MS1 run on Be₂SnPbAs₄ (I4̄, #82), pressure: 2 GPa finished: calculated minimum vertical band gap = 0.534 eV
r2SCAN meta-GGA run on Nb₄GeC₃ (P6₃/mmc, #194) finished: real permittivity ε′ at 633 nm = -2.4, imaginary permittivity ε″ at 633 nm = 27
a dielectric-dependent hybrid + SOC run on SrZrO₃/SrZr₀.₇₅Hf₀.₂₅O₃ heterojunction on SrZrO₃(001) finished: valence band lineup (first layer measured from the second layer) = 0.002 eV, calculated band gap of the first layer = 5.925 eV, calculated band gap of the second layer = 6.027 eV
r2SCAN meta-GGA run on CaYNi₄ (F4̄3m, #216) finished: nickel site moment = 0.11 μ_B
r2SCAN+rVV10 run on C₁₈H₁₈Cu₃N₁₈Na₂O₆ (P1̄, #2) finished: modulus of rigidity = 6.3 GPa, modulus of elasticity = 16.5 GPa, transverse contraction ratio = 0.31, theoretical density = 1.96 g/cm³, bulk modulus −V(∂P/∂V) = 13.2 GPa, AU = 4.3
r2SCAN+rVV10 run on SnTe₂Se₆ (C2/m, #12) finished: formation energy relative to the convex hull = 14 meV per atom, E_coh = 2.89 eV per atom, theoretical density = 5.72 g/cm³, formation energy E_f calculated with spin–orbit coupling (SOC) = -0.134 eV per atom
PET-MAD-S 1.6+D3(BJ) (machine-learned potential) run on ordered Bi₂S₀.₅TeSe₁.₅ (Cm, #8) finished: bulk modulus B = 34 GPa
r2SCAN+rVV10 run on NbIBrCl₂ (Immm, #71) finished: formation energy relative to the convex hull = 6 meV per atom, E_coh = 3.70 eV per atom, theoretical density = 4.29 g/cm³, formation energy E_f calculated with spin–orbit coupling (SOC) = -1.226 eV per atom
r2SCAN meta-GGA run on Y2Cu3Zn (Cm) (remark: metallic, and in good metals electrons carry most of the heat) finished: electronic part of the thermal conductivity at 300 K derived from the electrical resistivity via the W–F law = 18 W/m-K, bulk modulus divided by modulus of rigidity = 4.06, longitudinal sound velocity = 4.13 km s⁻¹, sound velocity vT (shear mode) = 1.78 km s⁻¹, average elastic wave velocity vm = 2.01 km s⁻¹, Debye temperature (ΘD) = 228 K, lower limit of lattice thermal conductivity = 0.62 W/m-K
r2SCAN meta-GGA run on La3Co2Ga9 (Immm) finished: net magnetization = 0.00 Bohr magnetons per atom
r2SCAN meta-GGA run on FeCo₃ (P4/nmm, #129) finished: avg. Bader charge (Fe) = 0.26 e, avg. Bader charge (Co) = -0.09 e
HSE06 hybrid DFT run on SnZrVTe6 (Cm) finished: calculated Eg = 0.00 eV